r2SCAN+rVV10 predicts that KTlCdCl<sub>6</sub> (#149) has a band centre from the valence band top (filled shells, Cd 4d) of -6.16 eV, an electrons per atom (filled shells, Cl 3p) of 5.5 and a band centre from the valence band top (filled shells, Cl 3p) of -1.02 eV.